Computed values

At the Boltzmann equation in PET-OMat, on a structure that the potential relaxed and DFT didn't level, MnAlAsO6 (P312) (temperature: 300) shows a mean lattice thermal conductivity at 300 K by the Boltzmann equation in a learned potential of 16.61 W/(m K), a lattice thermal conductivity in its best direction at 300 K by the Boltzmann equation in a learned potential of 18.24 W/(m K), a lattice thermal conductivity in its worst direction at 300 K by the Boltzmann equation in a learned potential of 13.34 W/(m K), a ratio of the best direction's lattice thermal conductivity to the worst's at 300 K by the Boltzmann equation in a learned potential of 1.37, a mean lattice thermal conductivity with one isotope of each element at 300 K by the Boltzmann equation in a learned potential of 16.62 W/(m K) and a mean width of the phonons, as a share of their frequency, at 300 K by the Boltzmann equation in a learned potential of 1.02 %. According to r2SCAN with hybrid band edges, the a-Ta2Ti2O9/4H-SiC insulator-semiconductor interface (remark: a learned potential made the glass) has a hole barrier of 2.076 eV. According to DFT (r2SCAN), hexagonal Sc-Ni-Sn compound ScNiSn (No. 189) has a field gradient Vzz (Sc) of -1.29 ×10²¹ V/m², a field gradient's asymmetry (Sc) of 0.51, a quadrupole coupling size (Sc) of 6.84 MHz, a highest NQR line (Sc) of 1.43 MHz, a field gradient Vzz (Sn) of -9.48 ×10²¹ V/m² and a field gradient's asymmetry (Sn) of 0.94. At the r2SCAN+rVV10 level, the (010) face of orthorhombic potassium palladium arsenide (K2PdAs2) (No. 63) (K termination above 2 As) shows a surface energy of 0.35 J/m2.